First-principles data

| compound | symmetry | case | theory | result |
|---|---|---|---|---|
| ordered Mg0.125Cd0.75Zn0.125S | P-42m | P = 4 GPa | DFT (PBEsol) | V/N 22.5 Å3/atom |
| ordered Zr0.5Ti0.5Mn2 | C2/m | - | DFT (r2SCAN) | average atomic basin volume of zirconium from Bader analysis 15.6 Å3; average atomic basin volume of titanium from Bader analysis 12.2 Å3; average atomic basin volume of manganese from Bader analysis 16.2 Å3 |
| Ta7Mo | P4/mmm | +1% (001) biaxial strain | SevenNet-0 (machine-learned potential) | E(ε) − E(0) 1.477 meV per atom; avg. in-plane stress (+ = tension) 1.295 GPa |
| Sr2Pd3Cu | P63/mmc | - | DFT (r2SCAN) | bare plasma frequency ωpl 3.07 eV; r.m.s. Fermi speed 4.54 ×10⁵ m/s; electrical resistivity times electron MFP 25.2 ×10⁻¹⁶ Ω m²; smallest principal plasma frequency 2.93 eV; maximum plasma frequency 3.32 eV; ρ0λ along the best axis 20.4 ×10⁻¹⁶ Ω m² |